Simulation summary

| Crystal | Space group | Method | Magnetization M [Bohr magnetons per atom] |
|---|---|---|---|
| HgZn2Se3HCl | P21/m | HSE06+D3 | 0.00 |
| Co6Y12Si | Im-3 | r²SCAN | 0.03 |
| LiGaSe2 | Pna21 | r²SCAN | 0.00 |
| Y2TaO5 | Pnma | r²SCAN | 0.00 |